HfRhSn (P-62c); r²SCAN; formation energy per atom -0.77 eV per atom
ordered K0.2Na0.8Cl (No. 87); r²SCAN; formation energy per atom -2.10 eV per atom
BaAuI3 (No. 8); r²SCAN; formation energy per atom -1.21 eV per atom
CaNH (Pnma); r²SCAN; formation energy per atom -0.93 eV per atom
HfTiGeSiO8 (Pm); r²SCAN; formation energy per atom -2.85 eV per atom
Y2NCl3 (No. 12); GGA-PBE; formation energy per atom -2.17 eV per atom
PbMgO3 (No. 148); r²SCAN; formation energy per atom -1.77 eV per atom
lanthanum hexaboride (No. 221); r²SCAN; formation energy per atom -0.63 eV per atom; vs expt.: formation enthalpy -400 kJ/mol, or -0.592 eV/atom (cubic hexaboride)
CsNbI4Cl2 (C2/m); HSEsol; formation energy per atom -1.07 eV per atom
Li2GeBr4 (No. 123); r²SCAN+rVV10; formation energy per atom -1.15 eV per atom
β-iron tetraphosphide; PET-OMat-S (machine-learned potential); formation energy per atom -0.41 eV per atom
β-lithium metagallate; r²SCAN+rVV10; formation energy per atom -2.25 eV per atom
Sb6O13 (No. 44); r²SCAN; formation energy per atom -1.41 eV per atom; vs expt.: Sb6O13 (Fd-3m): formation enthalpy -2805.8 kJ/mol (298 K)
SrGaSi (No. 109); r²SCAN; formation energy per atom -0.50 eV per atom
LaPtGe (Pnma), no spin; r²SCAN; formation energy per atom -1.14 eV per atom
Ba3BeS4 (No. 217); r²SCAN; formation energy per atom -1.89 eV per atom